First-principles data

revTPSS run on CrRh2Pb in I4/mmm finished: unit cell volume (8 atoms) = 124.6 Å³
r2SCAN+rVV10 run on InAlF4 in P4/mmm finished: unit cell volume = 82.38 Å³, number of formula units Z = 1
rVV10 run on RbH2I in Pmmn finished: unit cell volume = 214.0 Å³, number of atoms in the cell = 8, volume per atom = 26.75 Å³
r2SCAN+U+rVV10 run on HfV2O6 in C2/m finished: unit cell volume = 237.6 Å³, number of formula units Z = 2, volume per atom = 13.20 Å³
GAM run on Ag4Pd4Ge in I4/mmm finished: unit cell volume = 308.3 Å³, number of formula units Z = 2
r2SCAN run on AcRhSnO6 in P-31c finished: conventional cell volume (18 atoms) = 261.9 Å³
PET-MAD-S 1.6 (machine-learned potential) run on HfWN2 in P-6m2 finished: unit cell volume (Z = 1) = 43.53 Å³, volume per atom = 10.88 Å³
AM05 run on Ni2Ga3 in P-3m1 finished: cell volume V = 67.36 Å³, number of atoms in the cell = 5, volume per atom = 13.47 Å³
r2SCAN run on Mg6ZnCdS8 in P-1 finished: volume of the unit cell = 284.1 Å³, number of atoms in the cell = 16
r2SCAN run on SrAuZnAs2 in I-4m2 finished: volume of the conventional unit cell = 218.3 Å³, number of formula units Z = 2
r2SCAN+rVV10 run on CaBi3O7 in Pnma finished: volume of the unit cell (44 atoms) = 665.7 Å³
r2SCAN run on LaRhGeSi in Cmcm finished: volume of the conventional unit cell (Z = 4) = 318.9 Å³
PBE+U run on Sr3BiNiO6 in C2/c finished: unit cell volume (44 atoms) = 693.4 Å³
r2SCAN run on Zr3AsSe in Pnma finished: unit-cell volume (20 atoms) = 400.6 Å³, volume per atom = 20.03 Å³
MACE-MPA-0 (machine-learned potential) run on Hf3N2O3 in Cmc21 finished: volume of the conventional unit cell = 454.2 Å³, number of formula units Z = 4, volume per atom = 14.19 Å³
vdW-DF3-opt2 run on CuO in P42/mmc finished: volume of the unit cell (4 atoms) = 43.55 Å³